First-principles data

[r²SCAN] Ti₂RuFeO₆ (No. 8): magnetic moment = 0.40 μB/atom
[PBEsol] Ra₂LuBiO₆ (No. 225): formation energy = -2.45 eV/atom
[r²SCAN] Na₃PaHf₂S₆ (No. 12): states at Fermi level with spin-orbit coupling = 0.38 per eV per atom
[PBEsol] CsCl-type RhIn (No. 221), +1% (110) biaxial strain: density of states within about 0.2 eV of the Fermi level = 0.595 states/eV per atom, mean Fermi velocity = 3.850 10⁵ m/s, energy relative to the unstrained cell = 2.005 meV/atom, mean in-plane stress, positive in tension = 2.170 GPa
[r2SCAN with HSE06 band edges] argutite (germanium oxide), fluorine at the oxygen position, at the chemical potential limit most favorable to the defect (remark: further charges may be stable): formation energy with Fermi level in mid gap = -0.33 eV
[r²SCAN] KMnRuO₆ (No. 149): distance to the next valence band of its spin = 0.04 eV
[OFR2] Cr3Si (Pm-3n): bulk modulus = 269 GPa
[r²SCAN] SrIrZnSn (No. 160), 119Sn nuclear gamma resonance (NGR) spectrum: isomer shift against CaSnO3 or SnO2 (Sn) = 1.79 mm/s, quadrupole splitting (Sn) = -0.20 mm/s, field gradient Vzz (Sn) = 2.45 ×10²¹ V/m², field gradient's asymmetry (Sn) = 0.00